Calculated properties

* WY2O6 (space group P4_2/mnm): r2SCAN net moment 0.00 μB/formula unit
* ZnCd3Te4 (space group P6_3mc): r2SCAN+rVV10 total magnetic moment 0.00 μB per formula unit
* Cr2Te3Se (space group P2_1): PBEsol (remark: another spin order may be lower) magnetic moment 4.62 μB/formula unit
* PaTlS3 (space group Pm-3m): r2SCAN+rVV10 total magnetic moment 0.00 μB/formula unit
* V2InSn3 (space group Cmmm): r2SCAN magnetic moment per formula unit 0.00 μB
* Al3Fe2Li (space group Pmmm): r2SCAN net moment per formula unit 0.00 μB
* AgCaSe2 (space group P1): r2SCAN net magnetic moment per formula unit 0.00 μB
* AlGaMgS4 (space group P4_122): HSEsol total magnetic moment 0.00 μB per formula unit
* MnOF (space group C2): r2SCAN+U magnetic moment 4.00 μB per formula unit
* RbCdN3O6 (space group R3): r2SCAN+rVV10 magnetic moment 0.00 μB per formula unit
* γ-Ca3P2O8: r2SCAN+rVV10 total magnetic moment 0.00 μB/formula unit
* WInMg2O6 (space group P1): r2SCAN+U total spin moment 1.0 μB per formula unit
* Na2V2Br5Cl (space group Amm2): HISS (remark: not the ground state) magnetic moment 6.0 μB per formula unit
* Bi3TlCs4 (space group P2_1/c): r2SCAN+rVV10 magnetic moment 0.00 μB/formula unit
* IrNi3 (space group Pnma): r2SCAN total magnetic moment 2.67 μB/formula unit
* Li5SbSe (space group P6_3/mmc): r2SCAN net moment 0.00 μB/formula unit
* IrPt2CoTe6 (space group R3m): r2SCAN+rVV10 total magnetic moment per formula unit 0.00 μB
* Al2Hf (space group Fd-3m): r2SCAN magnetic moment 0.00 μB per formula unit
* V2YF11 (space group I4/mcm): r2SCAN (remark: another spin order may be lower) net magnetic moment 2.00 μB per formula unit
* TiSiO4 (space group Cmmm): r2SCAN+rVV10 net moment 0.00 μB/formula unit
* Be2GeSiP4 (space group I-4): HSE06 magnetic moment 0.00 μB per formula unit
* orthorhombic TiCdO3 (space group Pnma): HSE06 magnetic moment per formula unit 0.00 μB
* InPt2Sm2 (space group P4/mbm): r2SCAN (remark: 4f moments left out) net moment 0.00 μB per formula unit
* Sc8Ti31RuN40 (space group P4/m): r2SCAN magnetic moment 0.00 μB per formula unit
* Co5Mn6Ge (space group Cmmm): r2SCAN magnetic moment 26.5 μB/formula unit
* Mg3OI4 (space group Ima2): PBE net moment per formula unit 0.00 μB
* Nd4As3S (space group I4/mmm): r2SCAN+rVV10 (remark: 4f moments left out) magnetic moment per formula unit 0.00 μB
* GaAlFe2La4C2 (space group I4/mmm): LDA+SOC net magnetic moment 0.23 μB per formula unit
* BeGdKSe3 (space group Cmcm): r2SCAN+rVV10 net moment 0.00 μB per formula unit
* BaV2F6 (space group P-31m): TM (remark: not the ground state) net magnetic moment 6.00 μB per formula unit
* Cr2SrBa2O8 (space group P1): r2SCAN+U net magnetic moment 2.00 μB per formula unit
* CrTaN2 (space group P3m1): SCAN (remark: another spin order may be lower) net magnetic moment 1.49 μB per formula unit